First-principles data

- monoclinic K₂Nb₃O₅Cl₇ (C2/c, #15): DFT (r2SCAN) energy above hull (E_hull) 0.0 meV/atom, atomization energy per atom 4.92 eV per atom, mass density 2.97 g/cm^3
- chalcopyrite MgGeP₂(101) on top of hexagonal BeO(10-10): r2SCAN+rVV10 with HSE06 band edges valence band discontinuity ΔEv (positive if higher in the film) 4.10 eV, conduction band discontinuity ΔEc (positive if higher in the film) -3.41 eV
- CaAg2GeS4 (P-42m), temperature: 600, carriers: electrons, doping: 19: DFT (r2SCAN) longitudinal elastic stiffness given to AMSET 66 GPa
- trigonal CuMnOsO₆ (P-31c, #163): r2SCAN+U magnitude of ms(Cu) with SOC 0.52 Bohr magnetons, magnitude of ms(Mn) with SOC 2.73 Bohr magnetons, magnitude of ms(Os) with SOC 0.72 Bohr magnetons, net μ_spin (SOC) 3.89 μB per formula unit
- monoclinic CaO₂ (C2/c, #15): DFT (r2SCAN) frequency of the highest polar LO mode 500 cm^-1
- cubic Cs₂AgCeBr₆ (Fm-3m, #225): r2SCAN+U energy above hull (E_hull) 6 meV/atom, mass density 4.37 g/cm^3
- Rb2TbScTe4 (P2/m), F on Te's site, site 2m at 0.24 0 0.7: hybrid DFT (HSE06) (remark: 4f levels left out) charge-state transition level (+/0) referenced to the VBM 1.66 eV, charge-state transition level (+/0) under the CBM 0.05 eV
- hexagonal Ba₂Zn₂SiIn (P-6m2, #187): DFT (r2SCAN) (remark: without LO-TO splitting) highest optical phonon frequency at Γ 229 cm^-1
- orthorhombic La₂YAu₃ (Cmmm, #65): DFT (r2SCAN) shortest Y–Au distance 3.03 Å, shortest La–Au distance 3.19 Å
- SrCrVO5 (C2/c): DFT (r2SCAN) Curie–Weiss temperature -221 K
- monoclinic MnV₂Te₆ (C2/m, #12): r2SCAN+rVV10 normalized volume derivative of the magnetic moment, (V/M)(dM/dV) 0.57, K 33.3 GPa
- hexagonal Ir₂Te (P6₃/mmc, #194): HISS D(E) averaged from about 0.2 eV below to about 0.2 eV above EF 0.492 states/eV per atom
- monoclinic BiSc₃S₆ (P2₁/m, #11): Boltzmann equation in r2SCAN+rVV10 fractional contribution of intermode tunnelling to κph at T = 300 K from the phonon Boltzmann equation in r2SCAN 20.62 %, lattice thermal conductivity anisotropy ratio κ_max/κ_min at 300 K (BTE, r2SCAN) 2.44, r2SCAN BTE phonon thermal conductivity κph in the direction of poorest heat conduction at 300 K 1.14 W/(m·K), mean phonon Γ/ω at 300 K (r2SCAN BTE) 2.65 %, BTE-calculated mean phonon thermal conductivity κph at 300 K using the r²SCAN functional 1.84 W/(m·K)
- orthorhombic Cs₂Te₂ (Pbam, #55): hybrid DFT (HSE06) calculated min. direct gap 1.90 eV
- pyrite-type SiN₂, -1% axial strain in the [111] direction: r2SCAN+D3(BJ) frequency of the lowest Γ-point optical mode (negative values denote imaginary frequencies) 423.4 cm^-1, mean high-frequency relative permittivity 5.158, directionally averaged long-wavelength refractive index 2.271, birefringence (ne − no) -0.013
- tetragonal ordered Mg₀.₅Cd₀.₅Te (P-4m2, #115): r2SCAN and r2SCAN+rVV10 largest linear electro-optic coefficient 4.23 pm/V, maximum electro-optic figure of merit n³r 62.8 pm/V, maximum n³r/ε with ε along the applied field 7.25 pm/V